Simulation summary

According to hybrid DFT (HSE06), Cl6YYb in C2, no. 5 has a theoretical band gap E_g of 3.55 eV.
According to DFT (r2SCAN), dipotassium pentaselenide in C2/m, no. 12 (under 4 GPa) has an effective mass of electrons of 0.27 m_e.
At the DFT (r2SCAN) level, F6PuRb3 in C2, no. 5 shows a separation of the two highest valence bands in the VBM spin channel of 0.18 eV.
At the r2SCAN+U level, Ba2MnPoO6 in Fm-3m shows a V_zz(O) of 10.5 ×10²¹ V/m², a (V_xx − V_yy)/V_zz at the O site of 0.00, a magnitude of the O quadrupole coupling constant of 6.49 MHz and a highest pure quadrupole resonance frequency of oxygen of 1.95 MHz.
At the DFT (r2SCAN) level, a (130) slab of O6Pd2Ti in Cmmm, no. 65 shows a surface energy of 1.37 J/m^2.
At the DFT (r2SCAN) level, Ba5Mg in P4/mmm, no. 123 shows a compression modulus of 10 GPa.
At the HSE06+BSE level, FeO3Sc in P4mm, no. 99 shows an exciton binding energy (lowest direct state) of 0.728 eV, an energy of the first bright exciton of 3.361 eV, a reflectance at 589 nm of 14.60 % and a real part of the complex refractive index at 589 nm of 2.237.
At the PET-OMat-S (machine-learned potential) level, AlAsGaN in P-4m2, no. 115 (cell parameters taken from GaAlNP) shows a lowest zone-centre optic mode frequency (negative when imaginary) of 61.63 cm⁻¹.
At the hybrid DFT (HSE06) level, a Si–S defect pair (SiGa–SAs) in CuAu-I ordered As2GaIn (ordered alloy structure) shows a pair binding energy (Fermi level at the valence band maximum, energy released on pairing) of -0.52 eV, a pair binding energy (Fermi level in the middle of the gap, energy released on pairing) of -0.52 eV, a pair binding energy (Fermi level at the conduction band minimum, energy released on pairing) of -0.52 eV and a pair binding energy (neutral defects, energy released on pairing) of -0.52 eV.
According to r2SCAN+rVV10, TaTe3V in C2/m, no. 12 has a Ta 5d projected DOS at the Fermi level (states/eV per Ta atom) of 0.14, a V 3d projected DOS at the Fermi level (states/eV per V atom) of 0.32, a Te 5s projected DOS at the Fermi level (states/eV per Te atom) of 0.003 and a Te 5p projected DOS at the Fermi level (states/eV per Te atom) of 0.047.
At the HSEsol level, Mg2Zn2Se3Te in Cm shows a theoretical lowest direct band-gap energy E_dir of 2.390 eV.
At the DFT (r2SCAN) level, AuNb12Sn3 in Pmmm, no. 47 shows a resistivity–mean free path product along the worst axis of 22.7 ×10⁻¹⁶ Ω m² and a spin polarization of the current of -2 %.
At the DFT (r2SCAN) level, Ac2KO6Ta in C2/m, no. 12 shows a m*_DOS (electrons) of 3.1 m_e, an effective density of states at the conduction band edge at room temperature of 1.4e+20 per cm³, an energy difference between the first and second conduction bands of 0.16 eV, a m_h* of 4.9 m_e, a hole DOS mass m_dh of 9.9 m_e and an effective density of states in the valence band at room temperature of 7.8e+20 per cm³.
According to DFT (LDA), Y2InCu3 in P4mm has a near-Fermi-level density of states (DOS, window half-width ≈ 0.2 eV) of 0.615 states/eV per atom.
At the r2SCAN+rVV10 with HSE06 band edges level, magnesium ditelluride (100) covered by lutetium oxide (100) shows a valence band offset (Lu2O3 relative to MgTe2) of -2.07 eV and a conduction band offset (Lu2O3 relative to MgTe2) of 1.90 eV.
According to a dielectric-dependent hybrid + spin-orbit coupling, the K0.5Ag0.5Ta0.75Nb0.25O3/BaxPb1−xTiO3 (x = 0.5) heterojunction grown on SrTiO3(001) has a valence band offset (K0.5Ag0.5Ta0.75Nb0.25O3 relative to Ba0.5Pb0.5TiO3) of -0.734 eV, a theoretical band gap of K0.5Ag0.5Ta0.75Nb0.25O3 of 3.162 eV and a theoretical band gap of Ba0.5Pb0.5TiO3 of 2.465 eV.
According to r2SCAN+rVV10, Im-3m W(110) on Pnma CaSnO3(100) (remark: this method failed a lab check: work of separation) has an interfacial work of separation of 3.04 J/m^2.
At the r2SCAN+rVV10 level, C2NbZr2 in Immm, no. 71 (remark: doubtful: it includes the strain energy of another functional's geometry) shows a ΔE_f of -0.79 eV per atom.
According to r2SCAN+rVV10, the hexagonal molybdenum ditelluride (0001)/lithium chloride (100) interface has an interfacial work of separation of 0.231 J/m^2, a shortest nearest-neighbor distance across the interface of 3.60 angstrom and an interface dipole (ID) of -0.0482 eV.
At the DFT-PBEsol level, Al4CoPt2 in R-3m, no. 166 shows an elastic constant C33 of 283.3 GPa, an elastic constant C44 of 82.03 GPa, a Poisson's ratio (Hill) of 0.286, an aggregate compressional wave velocity V_P of 5.587 km s⁻¹, a speed of sound (shear waves, polycrystal) of 3.058 km s⁻¹ and a θ_D from the mean sound velocity of 416.3 K.
At the DFT (r2SCAN) level, CaSc3Pt8 in R3m shows a plasma energy of 3.37 eV, an RMS Fermi velocity of 3.74 ×10⁵ m/s, a product of resistivity and mean free path of 17.7 ×10⁻¹⁶ Ω m², a minimum plasma frequency of 3.32 eV, a maximum plasma frequency of 3.47 eV and a figure of merit ρλ along the optimal transport axis of 16.7 ×10⁻¹⁶ Ω m².
According to DFT (r2SCAN), copper sulphate in Pnma, no. 62 (at a temperature of 600 K) has a frequency at 50% cumulative lattice thermal conductivity for 100 nm grains of 68 cm⁻¹ and a frequency at 90% cumulative lattice thermal conductivity for 100 nm grains of 314 cm⁻¹.
According to DFT (r2SCAN), Ruddlesden–Popper SRO327 in I4/mmm, no. 139 ((001) plane strained biaxially by -2.4%, remaining dimensions unchanged) has a theoretical band gap E_g of 0.00 eV.
At the MACE-MPA-0 (machine-learned potential) level, LiZrIrSi in F-43m shows a compression modulus of 206 GPa.